Computed values

According to HSE06, the (110) surface of BiCrO4F [C2/m] (ending in F over O, from the bulk band edges) has a surface electron affinity χ of 5.4 eV.
At the PET-OMAD-S (machine-learned potential) level, Cs4TlI4Cl [I4, tetragonal] (uniaxial strain ε = +0.8% along [100]) shows a strain energy Es of 0.150 meV per atom and a uniaxial stress σ (positive in tension) of 0.117 GPa.
At the LDA level, tetragonal AGS shows a G_iso of 23.9 GPa, an aggregate Young's modulus of 65.3 GPa, a Poisson's ratio (polycrystalline average) of 0.366, a single-crystal elastic constant C11 of 104 GPa, a single-crystal elastic constant C12 of 73.5 GPa and a single-crystal elastic constant C13 of 70.1 GPa. Measurements on AgGaS2 (I-42d) find a shear modulus of 19 GPa, a Young's modulus of 52 GPa, a Poisson's ratio of 0.37, a C11 of 87.9 GPa (tetragonal, single crystal, 298 K), a C12 of 58.4 GPa (tetragonal, single crystal, 298 K) and a C13 of 59.2 GPa (chalcopyrite, Brillouin scattering).
At the r²SCAN level, Hf5PtZn4 [P4/mmm, tetragonal] shows a formation enthalpy of -0.4 eV atom⁻¹.
According to r²SCAN, an excess electron self-trapped as a small polaron in Sr2DyNbO6 [P21/c, monoclinic] has a stabilisation energy of the self-trapped state of 0.33 eV, an energy level below the conduction band minimum of 1.20 eV and a lattice distortion energy of 0.87 eV.
According to r²SCAN, Na2Lu3(TeO3)4I3 [P2/c] has an energy above the convex hull of 0.0 meV per atom, a cohesive energy per atom of 4.64 eV atom⁻¹, a density ρ of 6.45 g/cm3 and a ΔEf with SOC of -2.038 eV atom⁻¹.
According to r²SCAN, the 99Ru Mössbauer spectrum of La2RuPd [P4/mmm] has a Ru Mössbauer shift δ (w.r.t. Ru metal) of 0.01 mm/s, a quadrupole coupling eQV_zz at the Ru site of 0.31 mm/s, an electric field gradient Vzz at Ru of 4.01 ×10²¹ V/m² and a (Vxx − Vyy)/Vzz at the Ru site of 0.00.
According to r²SCAN, the AlN(0001)–AuIn2 interface has an interface energy of 2.10 J/m2.
At the PBEsol level, zinc-blende gallium(III) antimonide [F-43m, cubic] shows a formation enthalpy of -0.1 eV atom⁻¹. Measurements on it find a formation enthalpy of -41.8 kJ/mol (298 K).
At the r²SCAN+U level, double perovskite Sr2CoNbO6 [Fm-3m, cubic] shows a density ρ of 5.99 g/cm3 and an energy above the convex hull of competing phases of -18 meV per atom.
At the r²SCAN level, RbNi(CN)2Cl [I4/mmm] shows a Rb 4p orbital occupancy per atom of 6.0, a mean energy of the filled rubidium 4p states measured from the valence band edge of -10.51 eV, a Ni 3d orbital occupancy per atom of 8.4, a mean energy of the filled nickel 3d states measured from the valence band edge of -2.13 eV, a C 2p orbital occupancy per atom of 2.5 and a mean energy of the filled carbon 2p states measured from the valence band edge of -4.66 eV.
According to r²SCAN, V3W3B8 [Pmm2, orthorhombic] has a product of resistivity and electron mean free path along the least favourable axis of 14.3 ×10⁻¹⁶ Ω m².
According to r²SCAN+D4, TiTa2Se7 [C2/m, monoclinic] has a shear modulus of 30 GPa and a Young's modulus E of 74 GPa.
At the r²SCAN level, BaO (barium monoxide) [P42/mnm, tetragonal] shows a volume of 27 Å³ per atom.
According to r²SCAN with spin–orbit coupling, TiTa4Fe5 [P4/mmm] has a spin-only magnetisation of 0.33 T.
At the r²SCAN level, v_{Ti}-mediated Re_{Ti} diffusion in TiN (titanium mononitride) [Fm-3m, cubic] (rock-salt) shows an energy barrier for three-dimensional migration of 4.09 eV and a highest saddle-point energy for solute jumps of 4.09 eV.
At the PET-OMAD-S (machine-learned potential) level, NbWMo4 [Cmm2, orthorhombic] (remark: without LO-TO splitting) shows a highest phonon wavenumber at q = 0 (without LO–TO splitting) of 250 cm^-1.
According to r²SCAN+rVV10, La4Sb2AsP [P2/m, monoclinic] has a C46 of 18.1 GPa.
According to r²SCAN, Ba4CaB3N6 [Im-3m, cubic] has a plasma frequency of 1.64 eV, an RMS Fermi velocity of 1.44 ×10⁵ m/s and a ρ·λ of 32.9 ×10⁻¹⁶ Ω m².
At the r²SCAN level, RuBe4 [I4/m] shows a formation enthalpy of -0.2 eV atom⁻¹.
At the r²SCAN level, Mg2AgIn [P4/mmm, tetragonal] shows a R(450 nm) of 80 %, a R(550 nm) of 80 %, a R(633 nm) of 80 % and a R(650 nm) of 80 %.
According to r²SCAN, K2Os3O5Cl7 [C2/c] has a mean atoms-in-molecules (AIM) charge on K of 0.88 e, a mean atoms-in-molecules (AIM) charge on Os of 2.13 e, a mean atoms-in-molecules (AIM) charge on O of -0.88 e and a mean atoms-in-molecules (AIM) charge on Cl of -0.54 e.
According to r²SCAN, Au2In2BiSb [R3m, rhombohedral] has a lowest Γ-point phonon frequency excluding acoustic modes (imaginary reported as negative) of 28.01 cm^-1.
According to r²SCAN+rVV10, Pnma La2TiO5(100) on Fd-3m Si(110), fit 4 has a separation work of 2.21 J/m2, a shortest interfacial contact distance of 1.69 angstrom and a potential step due to the interface dipole of -2.86 eV.